Calculated properties

* Pt4PdRh [#70]: r²SCAN energy above the hull (EAH) 14 meV per atom, cohesion energy 5.40 eV/atom, D(E_F) 1.43 per eV per atom, band-structure Sommerfeld coefficient γ_band 20.16 mJ/(mol K²), mass per unit volume 18.25 g/cm³, formation energy E_f calculated with spin–orbit coupling (SOC) -0.020 eV/atom
* K2LaBiTe4 [P2/m]: r2SCAN+rVV10 C_V at 50 K 116.8 J/(mol K), C_V at 100 K 171.2 J/(mol K), C_V at 200 K 192.0 J/(mol K), C_V at 298 K 196.0 J/(mol K), C_V at 600 K 198.4 J/(mol K), C_V at 1000 K 199.2 J/(mol K)
* SnCuPtPd [#119]: r²SCAN energy above the hull (EAH) 38 meV per atom, cohesion energy 4.62 eV/atom, D(E_F) 0.32 per eV per atom, band-structure Sommerfeld coefficient γ_band 3.04 mJ/(mol K²), mass per unit volume 13.03 g/cm³, formation energy E_f calculated with spin–orbit coupling (SOC) -0.364 eV/atom
* CuPd5Ni2 [#139]: r²SCAN energy above the hull (EAH) 93 meV per atom, cohesion energy 4.17 eV/atom, D(E_F) 0.71 per eV per atom, band-structure Sommerfeld coefficient γ_band 13.44 mJ/(mol K²), mass per unit volume 10.75 g/cm³
* SnIrCoZr [#216]: r²SCAN energy above the hull (EAH) 35 meV per atom, cohesion energy 5.79 eV/atom, D(E_F) 0.04 per eV per atom, band-structure Sommerfeld coefficient γ_band 0.32 mJ/(mol K²), mass per unit volume 11.49 g/cm³, formation energy E_f calculated with spin–orbit coupling (SOC) -0.580 eV/atom
* ZnPdSc [#62]: r2SCAN, quasi-harmonic to first order, at constant pressure, with the electrons' part, if any C_p(300 K) from r2SCAN 73.8 J/(mol K)
* Sn2InLa5 [#140]: r²SCAN energy above the hull (EAH) 0.0 meV per atom, cohesion energy 4.32 eV/atom, D(E_F) 0.64 per eV per atom, band-structure Sommerfeld coefficient γ_band 12.16 mJ/(mol K²), mass per unit volume 6.57 g/cm³, formation energy E_f calculated with spin–orbit coupling (SOC) -0.747 eV/atom
* Ti3SiC4 [#187]: PBEsol+DMFT electronic specific-heat coefficient γ 2.568 mJ/(mol K²)
* Al2Au3Cu [#12]: r²SCAN energy above the hull (EAH) 43 meV per atom, cohesion energy 3.83 eV/atom, D(E_F) 0.27 per eV per atom, band-structure Sommerfeld coefficient γ_band 3.84 mJ/(mol K²), mass per unit volume 12.34 g/cm³, formation energy E_f calculated with spin–orbit coupling (SOC) -0.292 eV/atom
* Au5Pd6Cr [#10]: r²SCAN energy above the hull (EAH) 15 meV per atom, cohesion energy 3.89 eV/atom, D(E_F) 0.72 per eV per atom, band-structure Sommerfeld coefficient γ_band 20.3 mJ/(mol K²), mass per unit volume 14.54 g/cm³, formation energy E_f calculated with spin–orbit coupling (SOC) -0.131 eV/atom
* CuPt3Ba4 [#25]: r²SCAN energy above the hull (EAH) 45 meV per atom, cohesion energy 4.31 eV/atom, D(E_F) 0.32 per eV per atom, band-structure Sommerfeld coefficient γ_band 6.08 mJ/(mol K²), mass per unit volume 8.23 g/cm³, formation energy E_f calculated with spin–orbit coupling (SOC) -0.625 eV/atom
* IrNbTa14 [#65]: r²SCAN energy above the hull (EAH) 16 meV per atom, cohesion energy 7.94 eV/atom, D(E_F) 0.98 per eV per atom, band-structure Sommerfeld coefficient γ_band 37.0 mJ/(mol K²), mass per unit volume 16.54 g/cm³, formation energy E_f calculated with spin–orbit coupling (SOC) -0.132 eV/atom